When LiNbO₃ in C2/m, No. 12 is calculated with revPBE, the cell volume V (Z = 4) is 259.5 Å³ and the volume per atom is 12.98 Å³. When Ca5CdSi2 in I4/mcm is calculated with r²SCAN, the cell volume V is 927.7 Å³, the number of atoms in the cell is 32 and the volume per atom is 28.99 Å³. When Li₂S₂V in P3̄m1, No. 164 is calculated with r²SCAN, the cell volume V (5 atoms) is 76.80 Å³. We ran optB86b-vdW on HIPbS in C2/m, No. 12 and found that its cell volume V is 408.3 Å³, its number of formula units Z is 4 and its volume per atom is 25.52 Å³.